Simulation summary

According to PBEsol+DMFT at 600 K with a fixed double counting, paramagnetic, Nb<sub>4</sub>RuTa<sub>4</sub> (space group I4/mmm) has a DMFT gap in the paramagnetic phase of 0.0 eV, a DMFT mass enhancement 1/Z of 1.06, a DMFT electronic specific heat coefficient per formula unit of 23.3 mJ/(mol K²), a DMFT instantaneous local magnetic moment of 1.721 Bohr magnetons and a DMFT persistent local moment of 0.11 Bohr magnetons.